Computed values

| Crystal | Functional | Remark | Result |
|---|---|---|---|
| β-(AlxGa1−x)2O3 (x = 0.125)/β-(AlxGa1−x)2O3 (x = 0.75) heterojunction grown on β-Al0.25Ga1.75O3(010) | a dielectric-dependent hybrid + spin-orbit coupling | this method failed a lab check: barrier for holes | hole barrier from the first layer into the second 0.178 eV |
| LaScO3/BiLuO3 heterojunction grown on BiLuO3(001) | a dielectric-dependent hybrid + spin-orbit coupling | - | hole barrier from the first layer into the second -0.865 eV; theoretical first layer's gap 5.973 eV; theoretical second layer's gap 3.557 eV |
| AlxGa1−xN (x = 0.5625)/AlxGa1−xN (x = 0.1875) heterojunction grown on GaN(10−10) | HSE06 + spin-orbit coupling | this method failed a lab check: barrier for holes | hole barrier from the first layer into the second -0.226 eV |
| β-(InxGa1−x)2O3 (x = 0.125)/β-Al1.25In0.25Ga0.5O3 heterojunction grown on β-Al0.5Ga1.5O3(010) | a dielectric-dependent hybrid + spin-orbit coupling | this method failed a lab check: barrier for holes | hole barrier from the first layer into the second 0.122 eV |
| Ge/AlxGa1−xAs (x = 0.875) heterojunction grown on GaAs(110) | HSE06 + spin-orbit coupling | - | hole barrier from the first layer into the second 1.168 eV; theoretical first layer's gap 0.711 eV; theoretical second layer's gap 1.961 eV |
| PbSnO3/PbZr0.25Hf0.75O3 on PbZr0.25Hf0.75O3(001) | a dielectric-dependent hybrid + spin-orbit coupling | - | hole barrier from the first layer into the second -0.354 eV; theoretical first layer's gap 3.016 eV; theoretical second layer's gap 3.499 eV |
| GaP1−xSbx (x = 0.25)/GaAs heterojunction grown on GaAs(001) | HSE06 + spin-orbit coupling | - | hole barrier from the first layer into the second 0.077 eV; theoretical first layer's gap 1.469 eV; theoretical second layer's gap 1.304 eV |
| YScO3/LaAlxSc1−xO3 (x = 0.5) heterojunction grown on YScO3(001) | a dielectric-dependent hybrid + spin-orbit coupling | - | hole barrier from the first layer into the second 0.035 eV; theoretical first layer's gap 6.718 eV; theoretical second layer's gap 6.343 eV |